Calculated properties

MACE-MPA-0+D3(BJ) (machine-learned potential) predicts that a sheet of Sb2Te5 (C2/m) (1 layer) has a cleaving energy of 0.5 J/m2. vdW-DF-C09 predicts that a freestanding sheet of Te2Se (R3m, no. 160) (layer count 4) has a cleaving energy of 0.5 J/m2. r2SCAN+rVV10 predicts that a freestanding sheet of CdI2-type SiS2 (layer count 2) has a cleaving energy of 0.3 J/m2. rVV10 predicts that a sheet of Mn3PtS8 (R-3m) (2 layers) has a cleaving energy of 0.4 J/m2. HSE06+D3 gives a sheet of NbSe2Br2 (C2/m) (1 layer) a cleaving energy of 0.2 J/m2. r2SCAN+D3(BJ) gives a freestanding sheet of TiSbSe4 (C2/m, no. 12) (layer count 2) (remark: doubtful) a cleaving energy of 0.3 J/m2. PET-OMat-S+D3(BJ) (machine-learned potential) predicts that a sheet of InGa2Te3 (Cm) (2 layers) has a cleaving energy of 0.3 J/m2. LDA gives a sheet of Hf2PSe2 (R-3m) (2 layers) a cleaving energy of 0.3 J/m2. PET-OMat-S+D3(BJ) (machine-learned potential) gives a freestanding sheet of NbSe2Cl2 (P-1, no. 2) (layer count 2) a cleaving energy of 0.3 J/m2. rVV10 predicts that a sheet of Hf3TiS4Se4 (Cm) (2 layers) has a cleaving energy of 0.4 J/m2. r2SCAN+rVV10 predicts that a sheet of KSnFI2 (P21/m) (1 layer) has a cleaving energy of 0.3 J/m2. LDA gives a freestanding sheet of SiTe (Cmc2_1, no. 36) (layer number N = 1) a cleaving energy of 0.3 J/m2.